Simulation summary

[r2SCAN] K4EuSi3O9 (space group Ama2): opposite-spin valence band edge below the VBM = 4.79 eV, energy separation between the spin-up and spin-down conduction band minima = 0.09 eV
[r2SCAN+U] MgCrO3 (space group P-1): opposite-spin valence band edge below the VBM = 1.24 eV, energy separation between the spin-up and spin-down conduction band minima = 1.56 eV
[r2SCAN+rVV10] GdP2Se6Tl (space group P2_1): opposite-spin valence band edge below the VBM = 0.01 eV, energy separation between the spin-up and spin-down conduction band minima = 0.07 eV
[r2SCAN+U] Rb2KPu3O12 (space group R-3m): opposite-spin valence band edge below the VBM = 0.08 eV, energy separation between the spin-up and spin-down conduction band minima = 0.09 eV
[r2SCAN+U] CoMg30NiO32 (space group P4/mmm): opposite-spin valence band edge below the VBM = 0.07 eV, energy separation between the spin-up and spin-down conduction band minima = 0.44 eV
[r2SCAN+U] Cs2F12KMo3 (space group R-3m): opposite-spin valence band edge below the VBM = 0.30 eV, energy separation between the spin-up and spin-down conduction band minima = 0.11 eV
[r2SCAN] B2CuO16S4 (space group P-1): opposite-spin valence band edge below the VBM = 0.43 eV, energy separation between the spin-up and spin-down conduction band minima = 4.66 eV
[r2SCAN+rVV10] Rb3CeAc2Se6 (space group C2/m): opposite-spin valence band edge below the VBM = 1.51 eV, energy separation between the spin-up and spin-down conduction band minima = 0.17 eV
[r2SCAN+U] Br8PuSr2Tl (space group P2/m): opposite-spin valence band edge below the VBM = 0.16 eV, energy separation between the spin-up and spin-down conduction band minima = 1.71 eV
[r2SCAN+U+rVV10] Cl6CrNp (space group C2/m): opposite-spin valence band edge below the VBM = 2.21 eV, energy separation between the spin-up and spin-down conduction band minima = 1.83 eV
[r2SCAN+rVV10] GeKTe3V (space group P2_1/m): opposite-spin valence band edge below the VBM = 0.02 eV, energy separation between the spin-up and spin-down conduction band minima = 0.85 eV
[r2SCAN+U] Rb4NpI7 (space group C2/m): opposite-spin valence band edge below the VBM = 0.51 eV, energy separation between the spin-up and spin-down conduction band minima = 0.82 eV
[r2SCAN+U] AgCrF4 (space group P2_1/c): opposite-spin valence band edge below the VBM = 0.24 eV, energy separation between the spin-up and spin-down conduction band minima = 0.65 eV
[r2SCAN] NiO2Rb3 (space group P4_12_12): opposite-spin valence band edge below the VBM = 0.49 eV, energy separation between the spin-up and spin-down conduction band minima = 0.38 eV
[r2SCAN+U] Br6K2PuRb (space group P2_1/c): opposite-spin valence band edge below the VBM = 1.13 eV, energy separation between the spin-up and spin-down conduction band minima = 1.71 eV
[r2SCAN+U+rVV10] Cl6MnY (space group C2): opposite-spin valence band edge below the VBM = 0.89 eV, energy separation between the spin-up and spin-down conduction band minima = 2.71 eV